DFT results

According to SevenNet-l3i5 (machine-learned potential), Li2SbNbS6 in R3 has a unit cell volume (hexagonal axes) of 604.5 Å³, a number of atoms in the cell of 30 and a volume per atom of 20.15 Å³.
According to r2SCAN0, cubic ZrBaO₃ in Pm3̄m has a unit cell volume of 73.20 Å³, a number of formula units Z of 1 and a volume per atom of 14.64 Å³.
According to r2SCAN+rVV10, GeSn₂Se₆ in C2/m has a unit cell volume (Z = 2) of 456.0 Å³ and a volume per atom of 25.33 Å³.
At the PBE0-1/3+SOC level, Mg₃Te₂Cl₂ in I2₁3 shows a unit cell volume of 703.4 Å³ and a number of atoms in the cell of 28.